DFT results

NiSi2 (space group Fm-3m), (311) surface, no spin by r2SCAN+rVV10 -> electron work function 5.03 eV; vs lab value: NiSi2 (Fm-3m): work function 5.03 eV
platinum digermanide (space group Pnnm), (010)-oriented surface, 15.5 Å thick by DFT-PBEsol -> electron work function 4.63 eV
VCoSi (vanadium cobalt silicide), thin film exposing the (110) face, roughly 12 angstroms thick, using the ordered phase's crystallographic axes, outermost silicon atoms replaced by titanium by DFT-r2SCAN (remark: doubtful) -> electron work function 4.24 eV
γ-titanium aluminide, (110)-oriented surface, 8.0 Å thick by DFT-r2SCAN -> electron work function 4.11 eV
Pt2GeSi, (100) film, about 8 Å thick ({110} on the underlying tetragonal axes) by DFT-r2SCAN -> electron work function 4.99 eV
Li-Y-Pd compound LiYPd2 (space group Fm-3m), (211)-oriented surface by DFT-r2SCAN -> electron work function 3.31 eV
LaAuGe (lanthanum gold germanide) (space group P63mc), (11-20)-oriented surface, 6.7 Å thick by WC -> electron work function 3.61 eV
Zr2Si2AsTe (space group I4/mmm), (001) surface by DFT-r2SCAN -> electron work function 4.83 eV
dizirconium silicide (space group I4/mcm), (101)-oriented surface, 6.2 Å thick by DFT-PBE -> electron work function 2.82 eV
SrPtGe3 (strontium platinum germanide) (space group I4mm), (100)-oriented surface by r2SCAN+rVV10 -> electron work function 3.98 eV
Ca2PdAu (space group Fm-3m), (111) surface by DFT-r2SCAN -> electron work function 2.97 eV
CoNiSi4 (space group I41/amd), (110) surface, 7.5 Å film by DFT-PBEsol -> electron work function 5.05 eV
Nb3MoCo2 (space group Fmm2), (110) surface, 4.2 Å film by DFT-PBEsol -> electron work function 4.19 eV
Ta2NbC3 (tantalum niobium carbide) (space group P-3m1), (10-10)-oriented surface, 8.2 Å thick by DFT-r2SCAN -> electron work function 4.21 eV
indium (space group Im-3m), (111)-oriented surface, 10.7 Å thick by DFT (LDA) -> electron work function 4.05 eV; vs lab value: In (phase not stated): work function 4.12 eV (polycrystal or average over low-index faces)
PbSrPI, freestanding sheet, bilayer, 0° twist, Pb atop I by DFT (LDA) (remark: doubtful) -> electron work function 6.16 eV